| crystal | space group | method | remark | result |
|---|---|---|---|---|
| HfBi2 | I4/mmm | r2SCAN+rVV10 | - | total spin moment 0.00 μB per formula unit |
| LuZn3Ga | I4mm | r2SCAN meta-GGA | - | magnetic moment per formula unit 0.00 μB |
| orthorhombic BeHgMnSe₃ | Imm2, no. 44 | DFT (PBEsol) | not the ground state | net moment 5.00 μB/formula unit |
| monoclinic Cu₂MoO₅ | C2/c, no. 15 | r2SCAN meta-GGA | - | total spin moment 0.00 μB per formula unit |
| tetragonal Y(CO₃)₂ | I4̄2d, no. 122 | r2SCAN meta-GGA | - | magnetic moment 1.00 μB per formula unit |
| VSe | P63/mmc | LDA+SOC | not the ground state | magnetic moment 2.30 μB per formula unit |
| tetragonal CsIF | I4/mmm, no. 139 | r2SCAN meta-GGA | - | total spin moment per formula unit 0.00 μB |
| monoclinic Pb₄Fe₂Cr₃Sb₃O₁₆ | Cm, no. 8 | r2SCAN+U | - | net moment 0.00 μB/formula unit |
| monoclinic Ag₂Cd₂SnSe₅ | C2/m, no. 12 | r2SCAN+rVV10 | - | magnetic moment 0.00 μB per formula unit |
| hexagonal PdNi | P6̄m2, no. 187 | r2SCAN meta-GGA | - | total magnetic moment 1.11 μB per formula unit |
| Cu3CoFe8O16 | Pmna | r2SCAN meta-GGA | - | magnetic moment 4.00 μB per formula unit |
| cubic Gd₃InN | Pm3̄m, no. 221 | DFT (PBEsol) | - | magnetic moment per formula unit 21.32 μB |
| FeRh4Ge2 | R-3m | r2SCAN meta-GGA | - | magnetic moment 4.36 μB/formula unit |
| monoclinic CrMn₂Fe₆ | C2/m, no. 12 | r2SCAN meta-GGA | - | total spin moment 18.70 μB per formula unit |
| AgAlSi3O8 | P-1 | HSE06 hybrid DFT | - | magnetic moment 0.00 μB/formula unit |
| rhombohedral CaAl₂Sb₂O₇ | R32, no. 155 | r2SCAN+rVV10 | - | net moment 0.00 μB/formula unit |
| tetragonal CaN₄ | I4₁/amd, no. 141 | r2SCAN+rVV10 | - | total magnetization per formula unit 0.00 μB |
| tetragonal SrEuRu₄Ge₄ | P4/mmm, no. 123 | r2SCAN meta-GGA | - | total magnetic moment per formula unit 0.00 μB |
| orthorhombic Fe₂CoPt | Cmcm, no. 63 | r2SCAN meta-GGA | another spin order may be lower | total spin moment per formula unit 8.11 μB |
| Sc9Al3O2 | P-3m1 | r2SCAN meta-GGA | - | magnetic moment 3.6 μB per formula unit |
| cubic Ti₆Fe₇Al₁₇ | Fm3̄m, no. 225 | r2SCAN meta-GGA | - | total spin moment 1.68 μB/formula unit |
| YV3Fe4O12 | C2/m | r2SCAN meta-GGA | another spin order may be lower | total magnetic moment 2.0 μB per formula unit |
| trigonal Y₂MgPd₃ | P3̄m1, no. 164 | r2SCAN meta-GGA | - | total magnetic moment 0.00 μB/formula unit |
| triclinic Bi₈CuIn₃Nb₄O₂₈ | P1, no. 1 | r2SCAN meta-GGA | the magnetic order is undecided | net magnetic moment 2.00 μB/formula unit |